formula; space group; theory; remark; result
BeMnO2; P41212; r²SCAN+U; -; "volumetric mass density 4.07 g/cm^3; E_compound − E_competing phases 73 meV/atom"
FePdSnGeS4; Pc; r²SCAN+rVV10; -; "volumetric mass density 5.62 g/cm^3; E_compound − E_competing phases 76 meV/atom; cohesion energy 4.11 eV atom⁻¹"
NiO6Sc3; Ibca; r²SCAN+U; -; "volumetric mass density 4.23 g/cm^3; E_compound − E_competing phases 77 meV/atom"
amorphous SiScON (26.5 at.% Si, 9.3 at.% Sc, 58.4 at.% O and 5.8 at.% N); -; a learned potential; -; "specific mass 2.620 g/cm^3; number density of atoms 72.41 atoms/nm³; mean cation coordination number 4.371"
P2Se7W; P21; r²SCAN+rVV10; -; "volumetric mass density 4.79 g/cm^3; E_compound − E_competing phases 54 meV/atom; cohesion energy 3.61 eV atom⁻¹"
N3SrZr2; P-3m1; r²SCAN+rVV10; -; "volumetric mass density 6.38 g/cm^3; E_compound − E_competing phases -10 meV/atom; cohesion energy 6.50 eV atom⁻¹; density of states at the Fermi level 0.22 per eV per atom"
amorphous Ge27Si18Se55; -; a learned potential; -; "specific mass 3.898 g/cm^3; number density of atoms 34.473 atoms/nm³; ⟨r⟩ 2.895"
amorphous Fe65Nb19B16; -; DFT-r2SCAN; a learned potential made the glass; "gravimetric density 7.705 g/cm^3; ⟨CN⟩ 12.229; avg. bond length 2.576 Å; energy of formation ΔEf 0.045 eV atom⁻¹"
Au2CrO6Pt; P21/c; r²SCAN+U; -; "volumetric mass density 9.57 g/cm^3; E_compound − E_competing phases 29 meV/atom; density of states at the Fermi level 0.26 per eV per atom"
amorphous Fe-B-Al (19 at.% B and 17 at.% Al, balance Fe); -; DFT-r2SCAN; a learned potential made the glass; "gravimetric density 6.402 g/cm^3; ⟨CN⟩ 12.05; avg. bond length 2.487 Å; energy of formation ΔEf -0.043 eV atom⁻¹"
Ag2In3; P-3m1; DFT-r2SCAN; elastically unstable; volumetric mass density 8.13 g/cm^3
amorphous Sn56Hf23Al21 oxide; -; r²SCAN+rVV10; a learned potential made the glass; specific mass 6.68 g/cm^3